Within r²SCAN, NbSn8Al15O32 (P1) is found to have a total magnetic moment per formula unit of 2.00 μB.